DFT results

Q: What does r2SCAN meta-GGA give for MgHf2Zr2 [C2/c, No. 15]?
A: The interband ε2 (0.5 eV) is 86, the interband ε2 (0.75 eV) is 62, the interband ε2 (1 eV) is 43, the interband ε2 (1.25 eV) is 31, the interband ε2 (1.5 eV) is 27 and the interband ε2 (2 eV) is 24.

Task: estimate the r2SCAN meta-GGA result for barium divanadate [P-1, No. 2].
Answer: mean phonon frequency (Ba) 97 cm-1, mean phonon frequency (V) 393 cm-1 and mean phonon frequency (O) 413 cm-1

Task: estimate the r2SCAN meta-GGA result for Ag5Al4 [P-1].
Answer: elastic constant (C24) -0.1 GPa, elastic constant (C25) -8.1 GPa, elastic constant (C26) -1.6 GPa, elastic constant (C34) 1.2 GPa, elastic constant (C35) -0.1 GPa and elastic constant (C36) -0.8 GPa

Q: What does HSE06 hybrid DFT give for the Ag_Ta defect (11-fold site) in pentatantalum trisilicide [Fmmm, No. 69] (1 out of 20)?
A: The substitution energy is 3.0 eV.

Task: estimate the r2SCAN meta-GGA result for AlGaSb2(110) covered by W.
Answer: interface energy 1.50 J/m²

Q: What does r2SCAN meta-GGA give for Si2S3O [C2, No. 5] (+1% biaxial strain parallel to (010))?
A: The volume is 21 Å³/atom.

Q: What does r2SCAN meta-GGA give for Pd3BiTe [P2/m]?
A: The plasma frequency is 3.96 eV, the rms Fermi velocity is 4.76 ×10⁵ m/s, the resistivity times mean free path is 16.1 ×10⁻¹⁶ Ω m², the lowest plasma frequency is 3.49 eV, the highest plasma frequency is 4.48 eV and the resistivity times mean free path along best axis is 12.6 ×10⁻¹⁶ Ω m².

Q: What does r2SCAN meta-GGA give for LaRh2Zn4 [P42/mnm, No. 136]?
A: The resistivity at 300 K (a) is 24 μΩ cm and the resistivity at 300 K (c) is 16 μΩ cm.

Task: estimate the r2SCAN+rVV10 result for BeIn2Po4 [I-4, No. 82].
Answer: states at Fermi level with spin-orbit coupling 0.002 per eV per atom

Q: What does HSE06 with spin–orbit coupling give for p-type conduction in Ba2Ag2SbP [P-6m2, No. 187]?
A: The Seebeck coefficient at 600 K (doping 1e+18 per cm³) is 254 μV/K, the Seebeck coefficient at 600 K (doping 1e+19 per cm³) is 206 μV/K and the Seebeck coefficient at 600 K (doping 1e+20 per cm³) is 95 μV/K.

Task: estimate the r2SCAN with HSE06's shift result for amorphous Si77Al16Ti7 oxide (remark: a learned potential made the glass).
Answer: refractive index at 633 nm 1.503

Task: estimate the r2SCAN+U result for Sr5Co2F16 [Ccce, No. 68].
Answer: density 4.20 g/cm³

Q: What does r2SCAN+U give for cobalt manganite [I41/amd, No. 141]?
A: The mean phonon frequency (Co) is 207 cm-1, the mean phonon frequency (Mn) is 278 cm-1 and the mean phonon frequency (O) is 445 cm-1.

Task: estimate the HSEsol result for Cs2AgBiBr6 [Fm-3m] (remark: the highest polar mode's).
Answer: TO phonon at Γ 142 cm⁻¹

Task: estimate the r2SCAN meta-GGA result for the (110) surface of CrMnSi2 [P21].
Answer: surface energy 2.0 J/m2

Task: estimate the r2SCAN meta-GGA result for CsLiHg2Cl6 [R-3, No. 148].
Answer: r2SCAN gap without the coupling 3.11 eV

Task: estimate the SOGGA result for Ta3V2C5 [C2/m, No. 12] (remark: doubtful: it includes the strain energy of another functional's geometry).
Answer: formation energy -0.6 eV/atom

Q: What does PET-OMat-S (machine-learned potential) give for HfMoW2Si4 [Pmmm, No. 47]?
A: The lowest optical phonon at the zone centre (negative if imaginary) is -157.4 cm⁻¹.

Q: What does r2SCAN meta-GGA give for Sc2Ni2Au [P4/mbm, No. 127]?
A: The interband ε2 (3 eV) is 14 and the interband ε2 (5 eV) is 7.2.

Task: estimate the r2SCAN+rVV10 result for Cs2AgNp3S8 [P1, No. 1].
Answer: field gradient Vzz (Ag) -3.34 ×10²¹ V/m² and field gradient's asymmetry (Ag) 0.75

Task: estimate the r2SCAN meta-GGA result for V4WRu5 [P4/mmm, No. 123].
Answer: states at the Fermi level 0.99 per eV per atom

Q: What does rev-vdW-DF2 give for VCu3 [Fm-3m]?
A: The density of states within about 0.2 eV of the Fermi level is 0.571 states/eV per atom and the mean Fermi velocity is 2.757 10⁵ m/s.

Q: What does r2SCAN+rVV10 shifted to the HSE06 gap give for CeAg3Br7 [Cm, No. 8]?
A: The calculated onset above band gap is 0.08 eV, the onset of direct absorption at 10 per μm is 1.50 eV, the direct absorption at 589 nm is 13 per μm and the efficiency of an ideal solar cell 0.5 μm thick by direct absorption is 30.5 %.

Task: estimate the r2SCAN+rVV10 result for rhombohedral ZnTiO3(0001) with a cubic SnTe(111) overlayer.
Answer: work of separation 0.546 J/m², shortest distance across 2.32 Å and interface dipole 0.471 eV

Task: estimate the r2SCAN meta-GGA result for KCrP2S7 [C2] (at 300 K).
Answer: median free path (heat carriers) 2.3 nm, median speed (heat carriers) 1.6 km/s and median lifetime (heat carriers) 1.6 ps

Task: estimate the r2SCAN+rVV10 result for rhombohedral Zr3O(11-23) with a trigonal Ag2F(01-11) overlayer.
Answer: work of separation 3.47 J/m², shortest distance across 2.08 Å and contact potential 0.81 eV

Q: What does r2SCAN shifted to the HSE06 gap give for NaSrVS4 [P21/m, No. 11]?
A: The refractive index at long wavelengths is 2.43, the electronic permittivity is 5.90, the refractive index at 589 nm is 2.76, the birefringence at long wavelengths is 0.094, the birefringence at 589 nm is 0.140 and the onset of direct absorption at 1 per μm is 2.50 eV.

Task: estimate the WC result for BaCuSn [P-6m2, No. 187] (with the lattice vectors of BaAuSn).
Answer: lowest optical phonon at the zone centre (negative if imaginary) 95.36 cm⁻¹

Task: estimate the r2SCAN+rVV10 result for amorphous Ge46Ga12As11Se31 (remark: a learned potential made the glass; this method failed its lab check; its conductivities tend to be low).
Answer: Allen-Feldman thermal conductivity at 300 K 0.257 W/(m K) and thermal diffusivity at 300 K 0.162 mm²/s

Q: What does r2SCAN meta-GGA give for NaSrPt6B2 [P6/mmm, No. 191]?
A: The electrons per atom (filled shells, Pt 5d) is 9.0, the band centre from the Fermi level (filled shells, Pt 5d) is -3.60 eV, the electrons per atom (filled shells, B 2p) is 2.5 and the band centre from the Fermi level (filled shells, B 2p) is -5.46 eV.

Task: estimate the r2SCAN meta-GGA result for Ti10FeSb5 [I422, No. 97].
Answer: formation energy -0.5 eV/atom

Task: estimate the LAK result for Cu2MoO4 [Fd-3m, No. 227].
Answer: calculated smallest direct gap 1.111 eV